HgZnS2 [P63mc] by PET-OMat-S (machine-learned potential) => K0 57 GPa
tetragonal LuNiC₂ [P4/nmm, tetragonal] by PET-OMat-S (machine-learned potential) => K0 174 GPa
tetragonal LaFeNiAs₂ [I4̄m2, tetragonal] by DFT (r2SCAN) => K0 94 GPa
Al2In2AsBi3 [Pmm2] by SevenNet-l3i5 (machine-learned potential) => K0 38 GPa
cubic ZrV₄W [F4̄3m, cubic] by MACE-MPA-0 (machine-learned potential) => K0 194 GPa
Ti2Pd2Ag2InAl [P-4m2] by DFT (r2SCAN) => K0 135 GPa
monoclinic SrInF₅ [C2/c, monoclinic] by DFT (r2SCAN) => K0 94 GPa
hexagonal RbPbAs [P6₃mc, hexagonal] by r2SCAN+rVV10 => K0 26 GPa
monoclinic Sn₅Ge₅Si₆ [Cm, monoclinic] by DFT (PBEsol) => K0 62 GPa
tetragonal SrLaAg₂ [P4/mmm, tetragonal] by DFT (r2SCAN) => K0 39 GPa
Hf3TiSb2As2 [P3m1] by DFT (r2SCAN) => K0 118 GPa
orthorhombic Sr₂Pd₅Pt₅ [Pmmm, orthorhombic] by DFT (r2SCAN) => K0 150 GPa
orthorhombic SrLaGa [Pnma, orthorhombic] by DFT (r2SCAN) => K0 31 GPa
BaAuS6 [P-1] by r2SCAN+rVV10 => K0 28 GPa
tetragonal Ca₃Co(SeO₃)₄ [I4₁/a, tetragonal] by r2SCAN+U => K0 51 GPa
TaW4Mo [Cmm2] by DFT (PBEsol) => K0 296 GPa
tetragonal CaAgZnGa₂ [I4̄m2, tetragonal] by DFT (r2SCAN) => K0 67 GPa
monoclinic BaThTe₄ [C2/m, monoclinic] by r2SCAN+rVV10 => K0 41 GPa
B1 ZrC by DFT (r2SCAN) => K0 231 GPa; vs observed: bulk modulus = 206 GPa (298 K)
TlH3As4O12 [P1] by DFT (r2SCAN) => K0 31 GPa
cubic Mg₈Sn₃Ge [Pm3̄m, cubic] by DFT (r2SCAN) => K0 48 GPa
triclinic BaCoS₂ [P1̄, triclinic] by DFT (r2SCAN) => K0 54 GPa
tetragonal NiAgCu₂ [I4/mmm, tetragonal] by DFT (PBEsol) => K0 166 GPa
rhombohedral Ba₃Sc₄O₉ [R3̄, rhombohedral] by MACE-MPA-0+D3(BJ) (machine-learned potential) => K0 125 GPa
orthorhombic HgBe₃S₂Se₂ [Cmm2, orthorhombic] by HISS => K0 83 GPa
tetragonal Cd₂NiO₄ [P4₁22, tetragonal] by r2SCAN+U => K0 133 GPa
hexagonal BaFe₂O₄ [P6₃, hexagonal] by DFT (r2SCAN) => K0 71 GPa
trigonal ZnAl₂Se₄ [P3̄m1, trigonal] by DFT (r2SCAN) => K0 50 GPa; vs observed: ZnAl2Se4 (defect chalcopyrite, I-4): bulk modulus = 43.7 GPa (second-order Birch-Murnaghan fit, high-pressure X-ray diffraction)
CrNi2B4 [Immm] by DFT (r2SCAN) => K0 258 GPa
orthorhombic HfMnB₄ [Pbam, orthorhombic] by DFT (r2SCAN) => K0 242 GPa
orthorhombic Hf₃Se [Cmcm, orthorhombic] by PET-OMat-S (machine-learned potential) => K0 119 GPa
tetragonal Pt₄Zn [I4/m, tetragonal] by HISS => K0 238 GPa